Q: What does r2SCAN meta-GGA give for rubidium triborate (RbB₃O₅) in P4₁, no. 76?
A: The unit cell volume (36 atoms) is 516.2 Å³.

Task: estimate the r2SCAN meta-GGA result for cubic FeKRb₂F₆.
Answer: unit cell volume 696.8 Å³ and number of formula units Z 4

Task: estimate the r²SCAN+rVV10 result for GaSr₂SbTe₅ in Cmc2₁, no. 36.
Answer: unit-cell volume (Z = 4) 1182 Å³ and volume per atom 32.84 Å³

Task: estimate the r2SCAN meta-GGA result for ScCa₂Se₃ in Immm, no. 71.
Answer: volume of the unit cell 285.6 Å³ and number of atoms in the cell 12